Calculated properties

## In2Mn3Re3C2 [#115]
DFT-PBEsol results
remark: not the ground state
unit-cell volume (Z = 1): 129.8 Å³

## antiferroelectric orthorhombic NbNaO3 [#57]
BLYP results
unit cell volume (40 atoms): 502.8 Å³

## Ti5As2 [Pmc21]
r2SCAN+rVV10 results
unit cell volume (Z = 4): 449.1 Å³

## PdMn2F6 [#136]
r2SCAN+U results
unit cell volume (Z = 2): 241.9 Å³
volume per atom: 13.44 Å³

## Ir2FeB [#62]
DFT-r2SCAN results
unit-cell volume (Z = 4): 189.3 Å³

## Cd2Mg5O7 [#12]
DFT-PBEsol results
volume of the conventional unit cell (28 atoms): 294.9 Å³
volume per atom: 10.53 Å³

## Si3Ge5 [#8]
GFN1-xTB (tight binding) results
unit cell volume (16 atoms): 374.9 Å³
volume per atom: 23.43 Å³

## ZnCl2 [#58]
DFT-PBEsol results
volume of the conventional unit cell: 121.8 Å³
number of atoms in the cell: 6
volume per atom: 20.30 Å³

## GeSi7 [Cm]
GFN1-xTB (tight binding) results
cell volume V (16 atoms): 356.3 Å³

## MnCsBr3 [#194]
DFT (LDA) results
unit cell volume: 286.1 Å³
number of formula units Z: 2

## ZnFe5 [#65]
DFT-r2SCAN results
volume of the unit cell (12 atoms): 143.4 Å³
volume per atom: 11.95 Å³

## Mg4Ta2Pd3Ir3 [P4/mmm]
DFT-HSE06 results
conventional cell volume: 185.6 Å³
number of atoms in the cell: 12

## K2HgCl4 [C2/m]
PET-OMat-S+D3(BJ) (machine-learned potential) results
cell volume (Z = 2): 401.6 Å³

## PtNb4 [#12]
DFT-r2SCAN results
unit cell volume: 172.0 Å³
number of atoms in the cell: 10

## CrB4 [Immm]
DFT-r2SCAN results
conventional cell volume (10 atoms): 73.60 Å³

## Al4P2AsSb [#25]
PET-OMat-S (machine-learned potential) results
volume of the conventional unit cell: 188.9 Å³
number of atoms in the cell: 8

## Bi3AuFe [#11]
HISS results
cell volume V: 258.2 Å³
number of atoms in the cell: 10

## Al4In3P4As3 [#160]
r2SCAN+D3(BJ) results
volume of the conventional unit cell (hexagonal axes, 42 atoms): 980.4 Å³
volume per atom: 23.34 Å³

## PtMo [#129]
DFT-HSE06 results
volume of the unit cell: 60.61 Å³
number of formula units Z: 2

## La2CuIrO6 [P21/c]
DFT-r2SCAN results
volume of the conventional unit cell (20 atoms): 251.4 Å³

## SnGe2Si2 [#44]
DFT-HSE06 results
cell volume: 477.5 Å³
number of atoms in the cell: 20

## Ac2CeCaP4 [#10]
r2SCAN+rVV10 results
volume of the conventional unit cell: 221.5 Å³
number of atoms in the cell: 8

## WV6Nb [#38]
DFT-r2SCAN results
unit cell volume: 228.6 Å³
number of atoms in the cell: 16

## In2GdO4 [#11]
DFT-r2SCAN results
cell volume V (Z = 6): 625.0 Å³

## Ru5Si [#65]
DFT-r2SCAN results
unit cell volume (12 atoms): 161.1 Å³

## Sr3SnSe4 [Cmmm]
DFT-PBEsol results
unit-cell volume (16 atoms): 467.4 Å³

## Al5In [#47]
DFT-PBEsol results
unit-cell volume (Z = 1): 107.0 Å³

## CdZn5STe5 [P3m1]
DFT (LDA) results
volume of the conventional unit cell: 316.7 Å³
number of atoms in the cell: 12
volume per atom: 26.39 Å³

## AuO2 [Cmcm]
PBE+D3(BJ) results
cell volume V (12 atoms): 163.6 Å³

## hexagonal close-packed Mo
PET-OMat-S (machine-learned potential) results
conventional cell volume: 32.12 Å³
number of atoms in the cell: 2

## Mg2FeTaO6 [R3]
r2SCAN+U results
conventional cell volume (hexagonal axes): 317.7 Å³
number of formula units Z: 3

## KAs3O6 [#4]
HSEsol results
volume of the unit cell: 380.6 Å³
number of atoms in the cell: 20